HSE06 run on monoclinic Sr2MnN2O8 (C2/m, #12) (remark: doubtful: two programs disagree under PBEsol) finished: net spin moment = 0.38 μB/atom
r2SCAN run on Cs2H6TeO6Cl2 (P21/c) finished: cesium phonon band centre = 55 cm⁻¹, hydrogen phonon band centre = 1618 cm⁻¹, tellurium phonon band centre = 232 cm⁻¹, chlorine phonon band centre = 124 cm⁻¹, oxygen phonon band centre = 431 cm⁻¹
r2SCAN+rVV10 run on monoclinic K2Tl2PbCl6 (C2/m, #12) finished: NN Pb–Cl separation = 2.90 Å, NN K–Cl separation = 3.08 Å, NN Tl–Cl separation = 3.17 Å
r2SCAN+rVV10 run on monoclinic RbPdTe (C2/m, #12) finished: Fermi-level DOS projected onto Pd 4d orbitals (per eV per Pd atom) = 0.35, Fermi-level DOS projected onto Te 5s orbitals (per eV per Te atom) = 0.016, Fermi-level DOS projected onto Te 5p orbitals (per eV per Te atom) = 0.48
PET-MAD-S 1.6 (machine-learned potential) run on elpasolite cesium sodium scandium chloride, -2% equibiaxial strain in (001) finished: energy relative to the unstrained structure = 4.024 meV atom⁻¹, ⟨σ∥⟩ (tension positive) = -1.163 GPa
r2SCAN+rVV10 run on Fd-3m LaPt2(110) on Fm-3m Au(111) finished: work of separation = 2.52 J/m2, shortest nearest-neighbor distance across the interface = 2.60 Å, Φ(LaPt2) − Φ(Au) = -2.13 eV
r2SCAN run on (11-23) rhombohedral YSc3(BO3)4 surface (R32, #155), terminated by O over half a plane of B, Y, O (out of 3 O), O, O, half a plane of Sc, B, O, 2 O, half a plane of O and Sc, from the bulk band edges finished: VBM depth below vacuum = 7.14 eV
r2SCAN run on YSc2Zn9 (R-3m) finished: volume = 16.5 A^3/atom
r2SCAN run on cubic W2ZnO4 (Fd-3m, #227), -1.5% equibiaxial strain in (111) finished: unit-cell parameter a = 8.519 Å, crystal density = 10.69 g/cm³, average nearest-neighbour interatomic distance = 1.935 Å, minimum first-shell coordination distance d_min of W = 2.114 Å, longest W–neighbour distance in the first coordination sphere = 2.122 Å, strain perpendicular to the (111) plane = 2.786 %
r2SCAN with spin–orbit coupling run on cubic Fr2AgAlI6 (Fm-3m, #225) finished: spin-orbit-induced spin splitting in the valence band = 0.00 meV, spin-splitting parameter α of the valence band = 0.00 eV Å, conduction-band spin splitting = 0.00 meV, SOC-induced spin-splitting parameter α (conduction band) = 0.00 eV Å
HSE06 with spin–orbit coupling run on trigonal SnAs4Te7 (P-3m1, #164), p-type conduction finished: S (900 K, doping 1e+19 cm⁻³) = 38 μV K⁻¹, S (900 K, doping 1e+20 cm⁻³) = 163 μV K⁻¹
SevenNet-0 (machine-learned potential) run on tetragonal SiPd2 (I4/mmm, #139) (remark: doubtful: it relaxed to a cell whose proportions differ from the given one's by over 8%) finished: E_form = -0.56 eV/atom; vs observed: SiPd2 (P-62m): formation enthalpy -0.828 eV/atom (298 K)
HSE06 with spin–orbit coupling run on rhombohedral platinum disulfide (R-3m, #166), p-type conduction finished: S (900 K, doping 1e+18 cm⁻³) = 790 μV K⁻¹, S (900 K, doping 1e+19 cm⁻³) = 592 μV K⁻¹, S (900 K, doping 1e+20 cm⁻³) = 393 μV K⁻¹, S (900 K, doping 1e+21 cm⁻³) = 196 μV K⁻¹
HSE06 with spin–orbit coupling run on tetragonal gallium tantalate (I4_1md, #109), electron carriers finished: S (300 K, doping 1e+18 cm⁻³) = -499 μV K⁻¹, S (300 K, doping 1e+19 cm⁻³) = -303 μV K⁻¹, S (300 K, doping 1e+20 cm⁻³) = -126 μV K⁻¹, S (300 K, doping 1e+21 cm⁻³) = -33 μV K⁻¹
r2SCAN run on La3Pt8Ge3 (C2/m) finished: interband ε2 at 3 eV = 14, interband ε2 at 5 eV = 8.2
HSE06 with spin–orbit coupling run on tetragonal BaSr2CaSb2O (I4mm, #107) finished: undoped electrical conductivity over relaxation time at 600 K = 1.7e-05 ×10¹⁸ per Ω m s, undoped electrical conductivity over relaxation time at 900 K = 0.0019 ×10¹⁸ per Ω m s